Simulation summary

| Formula | Symmetry | System | Functional | Share of the heat-carrying phonons' scattering that is by four-phonon collisions at 300 K by the Boltzmann equation in r2SCAN [%] | Free path beyond which half of the heat is carried at 300 K by the Boltzmann equation in r2SCAN [nm] |
|---|---|---|---|---|---|
| W5N6 | P63/mcm | temperature: 300, grain: 20 | r2SCAN meta-GGA | 4.7 | 23.0 |
| Pa2HfSiN2 | I41/amd | temperature: 300 | r2SCAN meta-GGA | 9.2 | 104.2 |